DFT results

1. InLaPt4 (F-43m, #216): Meep, on r2SCAN dense-line contrast of the mask 94.2 %, reticle-induced offset in best focus between two pitches 7.5 nm
2. Al3O6Y (Pc, #7): r2SCAN meta-GGA B0 166 GPa
3. Bi3Li3Mg5Pb (R3m, #160): HSE06 hybrid DFT calculated energy band gap 0.65 eV
4. Y2HfN3 (P-3m1): r2SCAN, harmonic maximum phonon frequency (r2SCAN) 572 cm⁻¹, lowest phonon frequency at cell-doubling wave vectors from r2SCAN (negative values denote imaginary modes) 67 cm⁻¹, r2SCAN upper-to-lower edge frequency ratio of the lowest phonon band gap (1 if no gap) 1.323
5. Ag2CaIn5 (Immm, #71): r2SCAN meta-GGA volume-specific absorption cross-section σ_abs/V of a small sphere in H₂O (400–700 nm) 11 μm²/μm³, volume-specific absorption cross-section σ_abs/V of a small sphere in H₂O (700–1350 nm) 2.3 μm²/μm³
6. Fe5GaNi6 (C2/m, #12): DFT (PBEsol) formation enthalpy -0.11 eV atom⁻¹
7. Au2LaPt (C2/c, #15), 4.5 GPa: r2SCAN meta-GGA DOS within ~0.2 eV of EF 0.371 states/eV per atom
8. As4SbSc5 (I4/m, #87): r2SCAN meta-GGA principal EFG component Vzz at the Sb site -3.88 ×10²¹ V/m², electric field gradient asymmetry η at the antimony nucleus 0.00, modulus of the antimony nuclear quadrupole coupling e²Qq/h 51.0 MHz, frequency of the uppermost Sb NQR line 15.3 MHz, principal EFG component Vzz at the As site -1.69 ×10²¹ V/m², electric field gradient asymmetry η at the arsenic nucleus 0.32
9. CrMnCoSi (F-43m): r2SCAN meta-GGA N_3d(EF) of Cr in states/(eV·Cr atom) 0.56, N_3d(EF) of Mn in states/(eV·Mn atom) 0.39, N_3d(EF) of Co in states/(eV·Co atom) 0.061, N_3p(EF) of Si in states/(eV·Si atom) 0.072
10. AcBi2Cs3Te6 (C2/m, #12): r2SCAN+rVV10 ΔE_hull 10 meV per atom, cohesive energy 3.27 eV atom⁻¹, density 5.93 g/cm3, heat of formation with spin-orbit effects included -1.032 eV atom⁻¹
11. Ag2B4O7 (Fdd2), temperature: 300: r2SCAN meta-GGA LTC in the direction of easiest heat flow at 300 K from the phonon Boltzmann equation at the r2SCAN level 1.19 W/m·K, κL (avg., isotopically pure, 300 K, r2SCAN-BTE) 0.97 W/m·K, four-phonon contribution to the total scattering rate of heat-carrying phonons at 300 K (BTE, r2SCAN) 13.1 %, phonon mean free path at 50% cumulative lattice thermal conductivity at 300 K (BTE, r2SCAN) 0.8 nm, κph,a (300 K, r2SCAN BTE) 1.04 W/m·K, r2SCAN lattice thermal conductivity κL in the b direction at 300 K from the phonon Boltzmann equation 1.19 W/m·K
12. rock-salt RbF (Fm-3m): r2SCAN shifted to the HSE06 gap refractive index in the long-wavelength limit 1.43, ε∞ 2.05, optical constant n at 589 nm 1.44, Abbe number (νd) 94, E_onset (direct absorption, α = 1/μm) 7.79 eV, calculated blueshift of the absorption onset from the bandgap 0.15 eV; vs expt.: refractive index = 1.397 (at 589 nm), electronic permittivity = 1.9 (NaCl type, infrared reflectivity oscillator fit)
13. Sr3Ni2PuO9 (P-3m1): r2SCAN+U m(Ni) 1.43 Bohr magnetons, m(Pu) 1.48 Bohr magnetons
14. VP2O7 (P-1): r2SCAN+U ∂Eg/∂p 23.3 meV/GPa, calculated dE_g/d ln V -0.95 eV, calculated hydrostatic deformation potential of the lowest direct gap (dE/d ln V) -1.10 eV, slope of ln(magnetic moment) vs. ln(volume) 0.05, bulk modulus B 40.6 GPa
15. copper zinc tin sulfide (Cu2ZnSnS4) (Pmn21, #31), V_Cu defect: r2SCAN with HSE06 band edges ε(0/-) − Ev 0.07 eV, Ec − ε(0/-) 1.15 eV
16. Mg4CdS5 (I-4m2), (001) surface, ending in half a plane of Cd over S, from the bulk band edges: r2SCAN meta-GGA surface ionisation energy 6.23 eV